P replacing S (PS) in shandite-type Co3Sn2S2 (1-in-8 replacement) was studied in PBE, where its a-axis lattice constant equals 5.363 Å, its lattice parameter c equals 13.23 Å, its doped-site bond distance d_avg, averaged over the 3 nearest neighbours equals 2.174 Å and its lattice volume change on a per-atom basis equals -0.380 %.
CoPtNiAl3 (space group P4mm, #99) was studied in PBEsol, where its a-axis lattice constant equals 2.836 Å, its lattice parameter c equals 9.271 Å, its mass density equals 8.766 g/cm3 and its average nearest-neighbor distance equals 2.496 Å.